C8H9CuF8N4Sb in No. 129 by r2SCAN+rVV10 → first-neighbor distance r(C–H) 1.08 Å, first-neighbor distance r(H–F) 1.13 Å, first-neighbor distance r(C–N) 1.34 Å, first-neighbor distance r(Sb–F) 1.89 Å, first-neighbor distance r(Cu–N) 2.02 Å
Sc4RhIn12 in No. 229 by r²SCAN → first-neighbor distance r(Rh–In) 2.58 Å, nearest-neighbour spacing d(In–In) 3.04 Å, first-neighbor distance r(Sc–In) 3.24 Å